Simulation summary

Pd3Pt (space group No. 65) was studied in PET-OMat-S (machine-learned potential), where its unit cell volume equals 122.5 Å³, its number of formula units Z equals 2 and its volume per atom equals 15.32 Å³.
Within PBE+D3(BJ), H8AsPF2 (space group No. 8) is found to have a cell volume of 1155 Å³ and a number of formula units Z of 4.
Within r2SCAN, Ni4Pd4H (space group C2/m) is found to have a conventional cell volume (18 atoms) of 213.5 Å³.
Within r2SCAN, AlGa3Si2O10 (space group Cm) is found to have a conventional cell volume of 313.9 Å³ and a number of atoms in the cell of 32.
K2CN2 (space group No. 12) was studied in r²SCAN+rVV10, where its volume of the conventional unit cell (Z = 2) equals 175.2 Å³ and its volume per atom equals 17.52 Å³.
Within PBE+D3(BJ), SbOBr (space group P4/nmm) is found to have a volume of the unit cell of 119.0 Å³ and a number of formula units Z of 2.
YLuO3 (space group No. 156) was studied in MACE-MPA-0+D3(BJ) (machine-learned potential), where its volume of the conventional unit cell equals 65.03 Å³ and its number of atoms in the cell equals 5.
Within PBEsol, Zr2GeSi3 (space group No. 5) is found to have a unit cell volume of 198.6 Å³ and a number of formula units Z of 2.
Within HSEsol, In4IBr3 (space group No. 25) is found to have a cell volume V of 257.6 Å³ and a number of formula units Z of 1.
Within WC, rock-salt SnAs (space group Fm-3m) is found to have a cell volume of 186.1 Å³ and a number of atoms in the cell of 8.
Within HSE06, Ga6N5As (space group No. 157) is found to have a unit cell volume (12 atoms) of 153.1 Å³.
Within r2SCAN, InPd5Te2 (space group No. 139) is found to have a unit cell volume (16 atoms) of 333.9 Å³ and a volume per atom of 20.87 Å³.
Within r2SCAN, Ir4Sb4SeS3 (space group No. 146) is found to have a cell volume V (hexagonal axes, 36 atoms) of 686.1 Å³.
HfWMn4 (space group F-43m) was studied in r²SCAN-L, where its conventional cell volume equals 313.0 Å³ and its number of formula units Z equals 4.
RbRu(SO4)2 (space group C2/m) was studied in r2SCAN, where its unit-cell volume (24 atoms) equals 345.4 Å³ and its volume per atom equals 14.39 Å³.
Within r2SCAN, GaMnGe (space group No. 129) is found to have a unit cell volume of 97.08 Å³, a number of formula units Z of 2 and a volume per atom of 16.18 Å³.